CaAgIn (space group P-62m) by r2SCAN -> bare conduction-electron plasma energy Ep 4.78 eV, minimum principal-axis bare plasma energy ħω_p,min 4.20 eV, position of the lowest plasmon resonance 10.65 eV, −Re(ε)/Im(ε) at a wavelength of 633 nm 0.94, solar absorptivity of the opaque material 31 %, luminous transmittance of a 10 nm thick film 34 %
HfTi2Zn (space group P4/mmm) by r2SCAN -> bare conduction-electron plasma energy Ep 2.56 eV, minimum principal-axis bare plasma energy ħω_p,min 2.25 eV, position of the lowest plasmon resonance 6.65 eV, −Re(ε)/Im(ε) at a wavelength of 633 nm 0.18, solar absorptivity of the opaque material 40 %, luminous transmittance of a 10 nm thick film 22 %
Ta4NiGe (space group I422) by r2SCAN -> bare conduction-electron plasma energy Ep 2.13 eV, minimum principal-axis bare plasma energy ħω_p,min 1.93 eV, position of the lowest plasmon resonance 20.56 eV, solar absorptivity of the opaque material 44 %, luminous transmittance of a 10 nm thick film 25 %, spectral extent of optical hyperbolicity 0.00 eV
LaAu10Zn2 (space group Fmmm) by r2SCAN -> bare conduction-electron plasma energy Ep 4.33 eV, minimum principal-axis bare plasma energy ħω_p,min 3.97 eV, −Re(ε)/Im(ε) at a wavelength of 633 nm 1.0, solar absorptivity of the opaque material 30 %, luminous transmittance of a 10 nm thick film 31 %, spectral extent of optical hyperbolicity 0.00 eV
Mg2Ir5GaB2 (space group P4/mbm) by r2SCAN -> bare conduction-electron plasma energy Ep 4.66 eV, minimum principal-axis bare plasma energy ħω_p,min 3.98 eV, solar absorptivity of the opaque material 47 %, luminous transmittance of a 10 nm thick film 31 %, ⟨ε2^inter⟩ (800–2500 nm) 24
LaRhSi2 (space group P2_1/m) by r2SCAN -> bare conduction-electron plasma energy Ep 2.76 eV, minimum principal-axis bare plasma energy ħω_p,min 2.38 eV, position of the lowest plasmon resonance 15.50 eV, solar absorptivity of the opaque material 49 %, luminous transmittance of a 10 nm thick film 28 %, spectral extent of optical hyperbolicity 0.00 eV
ScRhZn11 (space group C2/m) by r2SCAN -> bare conduction-electron plasma energy Ep 4.45 eV, minimum principal-axis bare plasma energy ħω_p,min 4.30 eV, position of the lowest plasmon resonance 12.70 eV, −Re(ε)/Im(ε) at a wavelength of 633 nm 0.34, solar absorptivity of the opaque material 34 %, luminous transmittance of a 10 nm thick film 24 %
NbVRh (space group Imma) by r2SCAN -> bare conduction-electron plasma energy Ep 3.23 eV, minimum principal-axis bare plasma energy ħω_p,min 2.65 eV, position of the lowest plasmon resonance 10.11 eV, solar absorptivity of the opaque material 36 %, luminous transmittance of a 10 nm thick film 12 %, spectral extent of optical hyperbolicity 0.00 eV
PdSn4As2 (space group C2/m) by r²SCAN+rVV10 -> bare conduction-electron plasma energy Ep 4.51 eV, minimum principal-axis bare plasma energy ħω_p,min 1.83 eV, position of the lowest plasmon resonance 15.05 eV, solar absorptivity of the opaque material 43 %, luminous transmittance of a 10 nm thick film 21 %, spectral extent of optical hyperbolicity 0.82 eV
TaNb3Ga2B2 (space group P3m1) by r2SCAN -> bare conduction-electron plasma energy Ep 3.51 eV, minimum principal-axis bare plasma energy ħω_p,min 3.44 eV, position of the lowest plasmon resonance 19.94 eV, solar absorptivity of the opaque material 49 %, luminous transmittance of a 10 nm thick film 26 %, spectral extent of optical hyperbolicity 0.00 eV
Sr2PdCu3Ge4 (space group P-4m2) by r2SCAN -> bare conduction-electron plasma energy Ep 5.33 eV, minimum principal-axis bare plasma energy ħω_p,min 3.32 eV, position of the lowest plasmon resonance 2.79 eV, width of the transparency window above the plasmon 0.00 eV, −Re(ε)/Im(ε) at a wavelength of 633 nm 1.1, solar absorptivity of the opaque material 33 %
Y2Cu7 (space group R-3m) by r2SCAN -> bare conduction-electron plasma energy Ep 3.90 eV, minimum principal-axis bare plasma energy ħω_p,min 3.55 eV, position of the lowest plasmon resonance 10.34 eV, −Re(ε)/Im(ε) at a wavelength of 633 nm 0.92, solar absorptivity of the opaque material 31 %, luminous transmittance of a 10 nm thick film 38 %
Hf2ZnB2 (space group Cmmm) by r2SCAN -> bare conduction-electron plasma energy Ep 4.04 eV, minimum principal-axis bare plasma energy ħω_p,min 3.70 eV, position of the lowest plasmon resonance 20.14 eV, solar absorptivity of the opaque material 51 %, luminous transmittance of a 10 nm thick film 27 %, spectral extent of optical hyperbolicity 0.00 eV
Mg2Ag6Sn (space group C2/m) by r2SCAN -> bare conduction-electron plasma energy Ep 6.41 eV, minimum principal-axis bare plasma energy ħω_p,min 6.04 eV, position of the lowest plasmon resonance 8.76 eV, −Re(ε)/Im(ε) at a wavelength of 633 nm 0.78, solar absorptivity of the opaque material 25 %, luminous transmittance of a 10 nm thick film 23 %
Zr3TaSe8 (space group R-3m) by r²SCAN+rVV10 -> bare conduction-electron plasma energy Ep 2.48 eV, minimum principal-axis bare plasma energy ħω_p,min 1.32 eV, position of the lowest plasmon resonance 0.83 eV, width of the transparency window above the plasmon 0.26 eV, solar absorptivity of the opaque material 64 %, luminous transmittance of a 10 nm thick film 39 %
Mg5Ni6Ge (space group Immm) by r2SCAN -> bare conduction-electron plasma energy Ep 5.03 eV, minimum principal-axis bare plasma energy ħω_p,min 4.76 eV, position of the lowest plasmon resonance 15.03 eV, −Re(ε)/Im(ε) at a wavelength of 633 nm 0.42, solar absorptivity of the opaque material 38 %, luminous transmittance of a 10 nm thick film 39 %
Ti4CoCu (space group P4/mmm) by r2SCAN -> bare conduction-electron plasma energy Ep 3.56 eV, minimum principal-axis bare plasma energy ħω_p,min 2.53 eV, position of the lowest plasmon resonance 16.17 eV, solar absorptivity of the opaque material 40 %, luminous transmittance of a 10 nm thick film 17 %, spectral extent of optical hyperbolicity 0.00 eV
LaRh6Ge3As (space group P-6m2) by r2SCAN -> bare conduction-electron plasma energy Ep 3.27 eV, minimum principal-axis bare plasma energy ħω_p,min 3.02 eV, position of the lowest plasmon resonance 16.89 eV, solar absorptivity of the opaque material 47 %, luminous transmittance of a 10 nm thick film 22 %, spectral extent of optical hyperbolicity 0.00 eV
SrCa2Rh6P6 (space group Immm) by r2SCAN -> bare conduction-electron plasma energy Ep 2.56 eV, minimum principal-axis bare plasma energy ħω_p,min 2.20 eV, position of the lowest plasmon resonance 18.05 eV, solar absorptivity of the opaque material 47 %, luminous transmittance of a 10 nm thick film 36 %, spectral extent of optical hyperbolicity 0.00 eV
Hf5BN4 (space group I4/m) by r2SCAN -> bare conduction-electron plasma energy Ep 6.19 eV, minimum principal-axis bare plasma energy ħω_p,min 5.74 eV, −Re(ε)/Im(ε) at a wavelength of 633 nm 1.3, solar absorptivity of the opaque material 35 %, luminous transmittance of a 10 nm thick film 64 %, ⟨ε2^inter⟩ (800–2500 nm) 22
ZrPtSb (space group Pnma) by r2SCAN -> bare conduction-electron plasma energy Ep 3.33 eV, minimum principal-axis bare plasma energy ħω_p,min 3.22 eV, position of the lowest plasmon resonance 17.43 eV, solar absorptivity of the opaque material 48 %, luminous transmittance of a 10 nm thick film 23 %, spectral extent of optical hyperbolicity 0.00 eV